DFT results

PBEsol run on Y2C in R-3m, (0001) plane strained biaxially by -3% finished: strain perpendicular to the (0001) plane = 1.242 %
r²SCAN run on O3-type NaCoO2, (0001) plane strained biaxially by +1% finished: strain perpendicular to the (0001) plane = -0.614 %
PBEsol run on BeZnSeTe in R3m, (0001) plane strained biaxially by -1% finished: strain perpendicular to the (0001) plane = 0.574 %
PBEsol run on wurtzite InN in P63mc, +4.5% biaxial strain in the (0001) plane finished: strain perpendicular to the (0001) plane = -3.862 %
r²SCAN run on hexagonal La2O2S in P-3m1, (0001) plane strained biaxially by +1.6% finished: strain perpendicular to the (0001) plane = -1.370 %
PBEsol run on L11 PtCu, (0001) plane strained biaxially by +2% finished: strain perpendicular to the (0001) plane = -1.656 %
PBEsol run on ordered In0.5Al0.5N in R3m, (0001) plane strained biaxially by -0.8% finished: strain perpendicular to the (0001) plane = 0.412 %
PBEsol run on K4ZnAs2 in R-3m, (0001) plane strained biaxially by +2% finished: strain perpendicular to the (0001) plane = -0.675 %
PBEsol run on 2H-SiC in P63mc, (0001) plane strained biaxially by -1.5% finished: strain perpendicular to the (0001) plane = 0.315 %
r²SCAN run on CaZn2Sb2 in P-3m1, (0001) plane strained biaxially by -0.5% finished: strain perpendicular to the (0001) plane = 0.323 %